C3 Sc2 Ta4 Zn3 (C2/c, No. 15)
functional: r2SCAN
bare plasma frequency ω_pl: 2.42 eV
square root of the mean-square Fermi velocity: 2.88 ×10⁵ m/s
product of electrical resistivity ρ and carrier mean free path λ: 26.5 ×10⁻¹⁶ Ω m²
lowest Drude plasma frequency: 2.13 eV
largest intraband plasma frequency: 2.84 eV
ρλ along the most favorable axis: 20.4 ×10⁻¹⁶ Ω m²

Cu1 Hf1 Pd1 Zn1 (F-43m, No. 216)
functional: r2SCAN
bare plasma frequency ω_pl: 5.18 eV
square root of the mean-square Fermi velocity: 5.31 ×10⁵ m/s
product of electrical resistivity ρ and carrier mean free path λ: 10.2 ×10⁻¹⁶ Ω m²

Ga12 La2 Pt7 (P-6, No. 174)
functional: r2SCAN
bare plasma frequency ω_pl: 3.50 eV
square root of the mean-square Fermi velocity: 5.94 ×10⁵ m/s
product of electrical resistivity ρ and carrier mean free path λ: 25.5 ×10⁻¹⁶ Ω m²
lowest Drude plasma frequency: 2.02 eV
largest intraband plasma frequency: 5.35 eV
ρλ along the most favorable axis: 11.8 ×10⁻¹⁶ Ω m²

Ce3 In1 Pt3 Sn2 (Amm2, No. 38)
functional: r2SCAN
bare plasma frequency ω_pl: 1.67 eV
square root of the mean-square Fermi velocity: 1.85 ×10⁵ m/s
product of electrical resistivity ρ and carrier mean free path λ: 41.8 ×10⁻¹⁶ Ω m²
lowest Drude plasma frequency: 1.11 eV
largest intraband plasma frequency: 2.29 eV
ρλ along the most favorable axis: 24.2 ×10⁻¹⁶ Ω m²

Pt1 Rh1 V2 (P4/mmm, No. 123)
functional: r2SCAN
bare plasma frequency ω_pl: 5.65 eV
square root of the mean-square Fermi velocity: 4.69 ×10⁵ m/s
product of electrical resistivity ρ and carrier mean free path λ: 8.37 ×10⁻¹⁶ Ω m²
lowest Drude plasma frequency: 5.16 eV
largest intraband plasma frequency: 6.53 eV
ρλ along the most favorable axis: 6.45 ×10⁻¹⁶ Ω m²

As4 Hf2 Pd4 Zr1 (Pm, No. 6)
functional: r2SCAN
bare plasma frequency ω_pl: 0.98 eV
square root of the mean-square Fermi velocity: 2.81 ×10⁵ m/s
product of electrical resistivity ρ and carrier mean free path λ: 154 ×10⁻¹⁶ Ω m²
lowest Drude plasma frequency: 0.72 eV
largest intraband plasma frequency: 1.12 eV
ρλ along the most favorable axis: 104 ×10⁻¹⁶ Ω m²

Ca2 Cu1 Sn6 (Amm2, No. 38)
functional: r2SCAN
bare plasma frequency ω_pl: 4.74 eV
square root of the mean-square Fermi velocity: 8.19 ×10⁵ m/s
product of electrical resistivity ρ and carrier mean free path λ: 19.4 ×10⁻¹⁶ Ω m²
lowest Drude plasma frequency: 2.16 eV
largest intraband plasma frequency: 5.82 eV
ρλ along the most favorable axis: 13.2 ×10⁻¹⁶ Ω m²

LiBa2AlGe2 (Ibam)
functional: r2SCAN
bare plasma frequency ω_pl: 0.96 eV
square root of the mean-square Fermi velocity: 3.71 ×10⁵ m/s
product of electrical resistivity ρ and carrier mean free path λ: 212 ×10⁻¹⁶ Ω m²
lowest Drude plasma frequency: 0.54 eV
largest intraband plasma frequency: 1.15 eV
ρλ along the most favorable axis: 161 ×10⁻¹⁶ Ω m²

La2 Pt1 Zn5 (Cmcm, No. 63)
functional: r2SCAN
bare plasma frequency ω_pl: 2.93 eV
square root of the mean-square Fermi velocity: 3.41 ×10⁵ m/s
product of electrical resistivity ρ and carrier mean free path λ: 21.7 ×10⁻¹⁶ Ω m²
lowest Drude plasma frequency: 2.19 eV
largest intraband plasma frequency: 3.75 eV
ρλ along the most favorable axis: 14.3 ×10⁻¹⁶ Ω m²

B2 Ru5 Sc1 Zr2 (P4/mbm, No. 127)
functional: r2SCAN
bare plasma frequency ω_pl: 3.07 eV
square root of the mean-square Fermi velocity: 2.80 ×10⁵ m/s
product of electrical resistivity ρ and carrier mean free path λ: 16.5 ×10⁻¹⁶ Ω m²
lowest Drude plasma frequency: 2.54 eV
largest intraband plasma frequency: 3.92 eV
ρλ along the most favorable axis: 11.0 ×10⁻¹⁶ Ω m²

Mg6 Sc5 Zr1 (Cmmm, No. 65)
functional: r2SCAN
bare plasma frequency ω_pl: 2.67 eV
square root of the mean-square Fermi velocity: 2.67 ×10⁵ m/s
product of electrical resistivity ρ and carrier mean free path λ: 20.4 ×10⁻¹⁶ Ω m²
lowest Drude plasma frequency: 2.37 eV
largest intraband plasma frequency: 2.91 eV
ρλ along the most favorable axis: 17.7 ×10⁻¹⁶ Ω m²

Ag2 Mg1 Zn9 (P6/mmm, No. 191)
functional: r2SCAN
bare plasma frequency ω_pl: 7.55 eV
square root of the mean-square Fermi velocity: 12.2 ×10⁵ m/s
product of electrical resistivity ρ and carrier mean free path λ: 11.1 ×10⁻¹⁶ Ω m²
lowest Drude plasma frequency: 7.53 eV
largest intraband plasma frequency: 7.60 eV
ρλ along the most favorable axis: 10.4 ×10⁻¹⁶ Ω m²